## hexagonal CdO in P63/mmc
sX-LDA results
calculated bandgap energy: 1.02 eV
measured: CdO (Fm-3m): optical gap 2.3 eV

## orthorhombic AlGa3NAs3 in Pmm2, cell parameters taken from Ga3AlNP3
DFT-HSE06 results
calculated bandgap energy: 0.98 eV

## orthorhombic CuPS in Pnma
TASK results
calculated bandgap energy: 0.12 eV

## orthorhombic LiB11C3 in Ima2
DFT-r2SCAN results
calculated bandgap energy: 2.30 eV